{"formula": "Ga1.958Lu0.042O3", "sg": "C2/m", "case": "random alloy", "xc": "DFT-r2SCAN", "average volume per atom [Å^3/atom]": 10.6}
{"formula": "Ca3IrSi3", "sg": "Cmcm", "xc": "DFT-r2SCAN", "⟨ε_2^inter⟩ (λ = 800–2500 nm)": 14.5, "average C_abs/V of a small sphere in water (λ = 700–1350 nm) [μm² per μm³]": 5.8, "average C_abs/V of a small sphere in water (λ = 400–700 nm) [μm² per μm³]": 17.4}
{"formula": "monoclinic AuS (gold monosulfide)", "sg": "C2/m", "xc": "MACE-MPA-0 (machine-learned potential)", "remark": "doubtful: it includes the strain energy of another functional's geometry", "ΔE_f [eV atom⁻¹]": -0.06}
{"formula": "NaLiHfO3", "sg": "C2/c", "xc": "DFT-r2SCAN", "electron DOS mass m_de [m_0]": 0.95, "effective density of states for electrons at T = 300 K [cm^-3]": 2.3e+19, "energy offset of the second conduction band from the first [eV]": 0.74, "hole effective mass m_h* [m_0]": 2.3, "m_h* (DOS) [m_0]": 2.6, "N_v at 300 K [cm^-3]": 1e+20}
{"formula": "hexagonal CoNiCu2", "sg": "P-6m2", "xc": "DFT-PBEsol", "lattice parameter a [angstrom]": 2.463, "lattice parameter c [angstrom]": 16.52, "crystal density [g cm⁻³]": 9.368, "mean nearest-neighbor separation [angstrom]": 2.463}
{"formula": "Au3In", "sg": "Pm-3m", "xc": "DFT-HSE06", "DOS within ~0.2 eV of E_F [states/eV per atom]": 0.257, "⟨v_F⟩ [10⁵ m/s]": 14.87}
{"formula": "rhombohedral RhPt2Cu", "sg": "R-3m", "xc": "DFT-r2SCAN", "bare plasma frequency ω_pl [eV]": 6.69, "√⟨v_F²⟩ [×10⁵ m/s]": 4.79, "electrical resistivity times electron MFP [×10⁻¹⁶ Ω m²]": 5.93, "lowest plasma frequency ω_p [eV]": 4.98, "largest intraband plasma frequency [eV]": 7.40, "resistivity–mean free path product along the best axis [×10⁻¹⁶ Ω m²]": 4.91}
{"formula": "monoclinic Fr2Mg3F8", "sg": "C2/m", "xc": "DFT-HSE06", "calculated direct band gap [eV]": 7.35, "calculated E_gap with SO coupling [eV]": 7.04, "calculated min. direct gap (incl. SOC) [eV]": 7.04}
{"formula": "orthorhombic UO2Cl2 (uranyl dichloride)", "sg": "Pnma", "xc": "DFT-r2SCAN", "E_above_hull [meV atom⁻¹]": 0.0, "cohesive energy per atom [eV atom⁻¹]": 5.37, "crystal density [g cm⁻³]": 5.25, "ΔE_f with SOC [eV atom⁻¹]": -2.640, "experiment": "density = 5.43 g/cm³, formation enthalpy = -1243.9 kJ/mol (298.15 K)"}
{"formula": "orthorhombic MgCd3Te4", "sg": "Amm2", "xc": "DFT-HSE06", "optical permittivity ε_opt": 6.43, "refractive index n": 2.54, "linear birefringence": 0.006, "sub-gap reflectivity R": 0.189, "electronic polarisability [Å³ per formula unit]": 42.2}
{"formula": "tetragonal SrPt2SnSb", "sg": "P4/nmm", "xc": "DFT-r2SCAN", "CIELAB lightness L*": 79, "CIE 1976 a* coordinate": -8, "yellowness (b*)": 15, "chroma in the CIE L*a*b* colour space": 17}
{"formula": "tetragonal Tl2TeBr6", "sg": "P4/mnc", "xc": "r²SCAN+rVV10", "band gap pressure coefficient [meV/GPa]": -88.6, "calculated volume deformation potential of the band gap a_V [eV]": 1.82, "calculated logarithmic volume derivative of the minimum direct bandgap [eV]": 1.38, "incompressibility K [GPa]": 20.6}
{"formula": "orthorhombic Ba3Tl4Sb4", "sg": "Immm", "xc": "r²SCAN+rVV10", "imaginary part of the interband dielectric function at 0.5 eV": 22, "imaginary part of the interband dielectric function at 0.75 eV": 20, "imaginary part of the interband dielectric function at 1 eV": 17, "imaginary part of the interband dielectric function at 1.25 eV": 16, "imaginary part of the interband dielectric function at 1.5 eV": 16, "imaginary part of the interband dielectric function at 2 eV": 22}
{"formula": "triclinic C15H15NO8", "sg": "P-1", "case": "substitutional F on the O site (F(O)), 2i, frac. coords. 0.05 0.11 0.1, atomic μ fixed by the host's decomposition phases", "xc": "r²SCAN+rVV10 with HSE06 band edges", "defect formation energy with E_F halfway between the VBM and CBM [eV]": 1.54}
{"formula": "orthorhombic CaNb3O6", "sg": "Immm", "xc": "DFT-r2SCAN", "remark": "without LO-TO splitting", "highest phonon wavenumber at q = 0 (without LO–TO splitting) [cm-1]": 666}
{"formula": "orthorhombic Pd2B(100)", "sg": "Pnnm", "case": "half a plane of Pd termination above B, 2 Pd and B", "xc": "DFT-r2SCAN", "workfunction [eV]": 3.88}
{"formula": "hexagonal Y12Fe5C15", "sg": "P-62m", "xc": "DFT-r2SCAN", "calculated electronic band gap [eV]": 0.00}
{"formula": "a-(ZnO)0.454(SiO2)0.309(WO3)0.206(In2O3)0.031", "xc": "r²SCAN+rVV10", "remark": "a learned potential made the glass", "phonon heat capacity C_v(500 K) in the harmonic approximation [J/(g K)]": 0.537, "phonon heat capacity C_v(600 K) in the harmonic approximation [J/(g K)]": 0.561}
{"formula": "monoclinic HfTi2Ni3PdAs4", "sg": "Pm", "xc": "DFT-r2SCAN", "bare plasma frequency ω_pl [eV]": 0.92, "√⟨v_F²⟩ [×10⁵ m/s]": 1.69, "electrical resistivity times electron MFP [×10⁻¹⁶ Ω m²]": 105, "lowest plasma frequency ω_p [eV]": 0.67, "largest intraband plasma frequency [eV]": 1.11, "resistivity–mean free path product along the best axis [×10⁻¹⁶ Ω m²]": 67.5}
{"formula": "tetragonal FeBON", "sg": "P4/nmm", "xc": "DFT-r2SCAN", "average Bader charge of Fe [e]": 0.91, "average Bader charge of B [e]": 2.28, "average Bader charge of O [e]": -1.52, "average Bader charge of N [e]": -1.67}
{"formula": "rhombohedral BiCuF6", "sg": "R-3", "xc": "DFT-r2SCAN", "effective mass of electrons [m_0]": 8.80}
{"formula": "monoclinic K2PaBr6", "sg": "P21/c", "xc": "DFT-HSE06", "calculated direct band gap [eV]": 3.35}
{"formula": "rhombohedral Ag3Bi3SnSe8", "sg": "R-3m", "xc": "r²SCAN+rVV10", "electric field gradient V_zz at Sn [×10²¹ V/m²]": -1.08, "Sn quadrupolar asymmetry parameter η_Q": 0.00}
{"formula": "LaCoH6", "sg": "R-3m", "xc": "GAM", "ΔE_f [eV atom⁻¹]": -0.09}
{"formula": "Ag(111)/Th3N4(0001) stack", "xc": "r²SCAN+rVV10", "remark": "this method failed a lab check: work of separation", "work of separation per unit area [J m-2]": 1.03}
{"formula": "CrB-type manganese monoboride", "case": "B 1s core level, reference: ZrB2, in space group 191", "xc": "DFT-r2SCAN", "binding energy E_B (E_F = 0) [eV]": 187.66, "core-level shift [eV]": -0.24, "initial-state term of the binding energy shift ΔE_B [eV]": -0.06, "relaxation contribution to the binding energy shift [eV]": -0.18}
{"formula": "K2AgPaSe4", "sg": "P2/m", "xc": "r²SCAN+rVV10", "E_above_hull [meV atom⁻¹]": 40, "cohesive energy per atom [eV atom⁻¹]": 4.12, "crystal density [g cm⁻³]": 5.45, "ΔE_f with SOC [eV atom⁻¹]": -1.288}
{"formula": "tetragonal Pt2RhGa", "sg": "P4/mmm", "xc": "DFT-r2SCAN", "Fermi-level DOS including spin-orbit effects [per eV per atom]": 0.69}
{"formula": "orthorhombic AgSi2P3", "sg": "Imm2", "case": "temperature: 300", "xc": "Boltzmann equation in PET-MAD, on a structure that the potential relaxed and DFT didn't", "fractional contribution of the wave-like channel to κ_ph at T = 300 K from the BTE using a machine-learning potential (MLP) [%]": 0.96, "relative contribution of four-phonon processes to the scattering of heat-carrying modes at 300 K, from the Boltzmann transport equation with a machine-learned potential [%]": 12.1, "thermal-conductivity-weighted median phonon mean free path at 300 K from the BTE with a machine-learning interatomic potential [nm]": 120.9, "a-axis lattice thermal conductivity at 300 K (BTE, machine-learned potential) [W m-1 K-1]": 9.47, "lattice thermal conductivity along the b axis at 300 K from the Boltzmann transport equation with a machine-learning potential [W m-1 K-1]": 10.18, "κ_L,c(300 K) from MLIP + phonon BTE [W m-1 K-1]": 9.24}
{"formula": "triclinic C2H6N10O2", "sg": "P-1", "xc": "HSE06+BSE", "binding energy E_b of the lowest-energy direct exciton [eV]": 1.700, "E_opt (first bright exciton) [eV]": 3.409, "BSE refractive index at 589 nm": 1.872}
{"formula": "tetragonal KLiHgTe2", "sg": "I-4m2", "xc": "r²SCAN+rVV10", "electron DOS mass m_de [m_0]": 0.14, "effective density of states for electrons at T = 300 K [cm^-3]": 1.4e+18, "energy offset of the second conduction band from the first [eV]": 2.12, "hole effective mass m_h* [m_0]": 0.50, "m_h* (DOS) [m_0]": 1.5, "N_v at 300 K [cm^-3]": 4.6e+19}
{"formula": "monoclinic Bi2InS4F", "sg": "C2/m", "xc": "DFT-r2SCAN", "remark": "elastically unstable", "elastic modulus c46 [GPa]": -24.0}